DFT results

At the r²SCAN+rVV10 shifted to the HSE06 gap level, orthorhombic BiK₄F (space group Cmcm) shows a refractive index at long wavelengths of 2.52, an electronic permittivity of 6.35, a refractive index at 589 nm of 2.97, a birefringence at long wavelengths of 0.084, a birefringence at 589 nm of 0.406 and an onset of direct absorption at 1 per μm of 1.02 eV.
According to DFT (r2SCAN), trigonal AlGa₆Y₂ (space group P3̄m1) (remark: metallic, and in good metals electrons carry most of the heat) has an electronic thermal conductivity by Wiedemann Franz at 300 K of 33 W/(m K), a bulk over shear modulus of 2.41, a longitudinal sound speed of 4.55 km/s, a transverse sound speed of 2.35 km/s, a mean sound speed of 2.64 km/s, a Debye temperature of 295 K and a minimum lattice thermal conductivity of 0.73 W/(m K).
At the r²SCAN+rVV10 level, Rb2SrZrSe4 (space group P2/m) shows a hole mass (along b) of 0.29 m_e, a hole mass (at 3° from a) of 0.89 m_e and a hole mass (at 3° from the normal to the ab plane) of 2.5 m_e.
At the r²SCAN+rVV10 level, monoclinic Sn₈Sb₄Te₃ (space group C2/m) shows a mean Bader charge (Sn) of 0.46 e, a mean Bader charge (Sb) of -0.45 e and a mean Bader charge (Te) of -0.63 e.
At the DFT (r2SCAN) level, C and Nb on each other's sites in Nb10C7 (space group C2/m) (charge: 0) (remark: ends as another defect, in which an exchanged atom lies far from the site that it was given) shows an energy to exchange two nearby atoms of 11.34 eV.
According to r²SCAN shifted to the HSE06 gap, thenardite-type Ag₂SO₄ has an onset of direct absorption at 1 per μm of 4.10 eV, a theoretical onset above band gap of 1.09 eV, an onset of direct absorption at 10 per μm of 6.11 eV, a direct absorption at 589 nm of 0.00 per μm and an efficiency of an ideal solar cell 0.5 μm thick by direct absorption of 0.3 %.
According to r²SCAN+rVV10, monoclinic C₆H₆Li₂O₆ (space group C2/m) has a shear modulus of 17.6 GPa, a Young's modulus of 46.0 GPa, a Poisson ratio of 0.31, a density of 1.79 g/cm³, a hydrostatic bulk modulus of 34.8 GPa and a universal anisotropy index of 3.1.
At the DFT (r2SCAN) level, the (001) surface of FeB-type YNi (space group Pnma) (ending in YNi over YNi) shows a tensile surface stress averaged over directions of 1.3 N/m.
According to DFT (r2SCAN), Y5Mg4Ru4 (space group I4/m) has a states at the Fermi level per eV per atom of its element (Y 4d) of 0.37 and a states at the Fermi level per eV per atom of its element (Ru 4d) of 0.42.
At the r²SCAN+rVV10 level, the 121Sb Mössbauer spectrum of tetragonal Ba₅SbP₂ (space group I4/mcm) shows an isomer shift against InSb (Sb) of 1.13 mm/s, a quadrupole coupling (Sb) of 0.32 mm/s, a field gradient Vzz (Sb) of -0.72 ×10²¹ V/m² and a field gradient's asymmetry (Sb) of 0.00.
At the DFT (r2SCAN) level, triclinic Pd₁₃Ni₂ (space group P1̄) shows a net magnetic moment of 0.45 μB per atom.
At the DFT (r2SCAN) level, monoclinic PtCuAg₂O₄ (space group P2/m) (temperature: 300 K) shows a frequency below which heat is carried in 100 nm grains (50%) of 132 cm-1 and a frequency below which heat is carried in 100 nm grains (90%) of 277 cm-1.
At the r²SCAN+U+rVV10 shifted to the HSE06 gap level, triclinic AuMnTl₂Br₆ (space group P1) shows a theoretical onset above band gap of 0.19 eV, an onset of direct absorption at 10 per μm of 0.96 eV, a direct absorption at 589 nm of 7.1 per μm and an efficiency of an ideal solar cell 0.5 μm thick by direct absorption of 16.1 %.
According to hybrid DFT (HSE06), ScTaO4 (space group I41md) (on the lattice of GaTaO4) has a theoretical band gap of 5.01 eV.
At the r²SCAN+rVV10 level, monoclinic C₁₀H₁₂N₄O₅S₂Zn (space group C2/c) shows a mean electron effective mass of 3.10 electron masses.
At the DFT (r2SCAN) level, rhombohedral ZnFe₈Sc₃ (space group R3m) shows a mean Bader charge (Sc) of 1.46 e, a mean Bader charge (Fe) of -0.53 e and a mean Bader charge (Zn) of -0.16 e.
According to r²SCAN+rVV10, AgSnSiSe4 (space group I-4) has a volume of 28.3 Å³ per atom.
According to DFT (r2SCAN), monoclinic PuAgSr₂O₆ (space group C2/m) has a volume of 15.0 Å³ per atom.
At the r²SCAN+U level, rhombohedral TcCoF₆ (space group R3̄) shows a mean spins with what they induce (Co) of 3 μB and a mean spins with what they induce (Tc) of 3 μB.
According to DFT (r2SCAN), the orthorhombic K₂CuC₂O₆ (100) surface (space group Fdd2) (top layer O, then KCO, O and Cu) has an empty surface states below conduction bottom of 0.52 eV and a tensile surface stress averaged over directions of 0.2 N/m.
At the DFT (r2SCAN) level, RaLaZnRuO6 (space group Cm) shows a Curie Weiss temperature of -134 K.
According to DFT (r2SCAN), hexagonal Al₃CoMg₃Si₂ (space group P6̄2m) has a volume of 16.3 Å³ per atom.
According to DFT (r2SCAN), orthorhombic AlZn₃La₂ (space group Fmmm) has a mean Bader basin volume (La) of 24.2 Å³, a mean Bader basin volume (Zn) of 23.6 Å³ and a mean Bader basin volume (Al) of 22.6 Å³.
According to hybrid DFT (HSE06), triclinic Sn₂Li₄Se₃STe₂ (space group P1) has a formation energy of -0.87 eV per atom.
According to DFT (r2SCAN), tetragonal CrMo₅Si₂ (space group P4̄m2) has a mean Bader charge (Mo) of 0.16 e, a mean Bader charge (Cr) of 0.50 e and a mean Bader charge (Si) of -0.65 e.
At the SevenNet-l3i5 (machine-learned potential) level, a Hf_Sn center in pyrochlore Sn₂La₂O₇ (1 in every 8 substituted) shows a substitution energy of -5.64 eV.
According to DFT (r2SCAN), tetragonal UMg₃N₄ (space group I4/mmm) has a field gradient Vzz (U) of 26.0 ×10²¹ V/m² and a field gradient's asymmetry (U) of 0.00.
At the DFT (r2SCAN) level, hexagonal Ni₂YbH₆ (space group P6/mmm) shows a field gradient Vzz (Ni) of 8.09 ×10²¹ V/m², a field gradient's asymmetry (Ni) of 0.02, a quadrupole coupling size (Ni) of 31.7 MHz, a highest NQR line (Ni) of 15.8 MHz, a field gradient Vzz (H) of -0.49 ×10²¹ V/m² and a field gradient's asymmetry (H) of 0.48.
According to DFT (r2SCAN), tetragonal InCu₂F₈ (space group I422) has a plasma frequency of 1.07 eV, a rms Fermi velocity of 1.14 ×10⁵ m/s, a resistivity times mean free path of 52.8 ×10⁻¹⁶ Ω m², a lowest plasma frequency of 0.90 eV, a highest plasma frequency of 1.34 eV and a resistivity times mean free path along best axis of 36.7 ×10⁻¹⁶ Ω m².
According to DFT (r2SCAN), cubic Ag₁₂Sb₄S₁₃ (space group I4̄3m) has a field gradient Vzz (Sb) of -24.9 ×10²¹ V/m², a field gradient's asymmetry (Sb) of 0.00, a quadrupole coupling size (Sb) of 327 MHz and a highest NQR line (Sb) of 98.2 MHz.
According to DFT (r2SCAN), Zr3NiAl3Ge2 (space group P-62m) has a resistivity times mean free path along worst axis of 53.3 ×10⁻¹⁶ Ω m².
According to DFT (r2SCAN), Fr2Am3O6 (space group C2/m) has a magnetisation of 0.83 T and a spin polarisation at Fermi level of 100 %.